SCAN+rVV10 predicts that AlBNP (Pmc2_1, No. 26) has a conventional cell volume of 91.72 Å³, a number of atoms in the cell of 8 and a volume per atom of 11.47 Å³.
DFT (PBEsol) gives yttrium scandate (YScO3) (P6_3/mmc, No. 194) a volume of the conventional unit cell of 132.9 Å³, a number of formula units Z of 2 and a volume per atom of 13.29 Å³.
SCAN gives Ti4InGeC2 (P-6m2, No. 187) a unit-cell volume (Z = 1) of 112.4 Å³.
r2SCAN meta-GGA gives Ta2Mn3Si (P6_3/mmc, No. 194) a conventional cell volume (Z = 2) of 161.8 Å³ and a volume per atom of 13.48 Å³.
r2SCAN+D3(BJ) predicts that TiPtO4 (Imm2, No. 44) has a cell volume V (Z = 8) of 512.2 Å³.
DFT (PBE) gives Pr4Fe3B6 (R-3m, No. 166) a cell volume V (hexagonal axes, Z = 3) of 580.7 Å³.
r2SCAN+D4 predicts that Ge2HS4Cl (P1) has a cell volume V (Z = 1) of 207.5 Å³.
DFT (PBEsol) gives O3-NaCoO2 (R-3m) a unit-cell volume (hexagonal axes) of 111.3 Å³, a number of atoms in the cell of 12 and a volume per atom of 9.274 Å³.
r2SCAN-L gives In2Te (P-3m1, No. 164) a conventional cell volume of 96.37 Å³ and a number of formula units Z of 1.
rev-vdW-DF2 gives CrMn2I6 (C2/m, No. 12) a cell volume V (18 atoms) of 588.5 Å³.
DFT (PBEsol) gives LaRu2GeSi (I4mm, No. 107) a unit cell volume (Z = 2) of 178.6 Å³ and a volume per atom of 17.86 Å³.
RPBE gives Mo3Ag (P2/m) a unit cell volume (8 atoms) of 131.9 Å³ and a volume per atom of 16.48 Å³.
r2SCAN+D3(BJ) predicts that AgGaP2Se4S2 (C2, No. 5) has a volume of the conventional unit cell of 452.0 Å³, a number of atoms in the cell of 20 and a volume per atom of 22.60 Å³.
DFT-LDA predicts that Po3Se2S4 (P1) (remark: doubtful: it relaxed to a cell whose proportions differ from the given one's by over 8%) has a volume of the conventional unit cell of 226.9 Å³ and a number of formula units Z of 1.
WC predicts that Ca4ClF7 (Pm, No. 6) has a unit cell volume of 179.5 Å³, a number of atoms in the cell of 12 and a volume per atom of 14.96 Å³.
r2SCAN meta-GGA predicts that Sr2RhSe3F (P4/mmm) has a unit cell volume of 373.9 Å³ and a number of formula units Z of 2.
SevenNet-0 (machine-learned potential) gives CuPtF6 (R-3, No. 148) a volume of the conventional unit cell (hexagonal axes, 24 atoms) of 312.5 Å³.
DFT (PBE) predicts that Ca2LaPt (Pnma) has a unit-cell volume (Z = 4) of 506.2 Å³.
rev-vdW-DF2 predicts that PbSn2I6 (R-3m, No. 166) has a volume of the conventional unit cell (hexagonal axes, Z = 3) of 1116 Å³.
r2SCAN+rVV10 gives strontium dicarbide (SrC2) (Cmce, No. 64) a unit cell volume (Z = 4) of 225.6 Å³ and a volume per atom of 18.80 Å³.
DFT-LDA gives VO (I-4m2) a cell volume V (Z = 2) of 39.69 Å³.
DFT (PBEsol) predicts that NbCo4Ag (F-43m, No. 216) has a unit-cell volume of 292.6 Å³ and a number of formula units Z of 4.
DFT (PBEsol) predicts that Ag2In3 (C2/m, No. 12) has a conventional cell volume of 210.7 Å³ and a number of atoms in the cell of 10.
PBE+D3(BJ) predicts that Bi2PCl2I (Pmn2_1, No. 31) has a unit cell volume of 368.9 Å³ and a number of formula units Z of 2.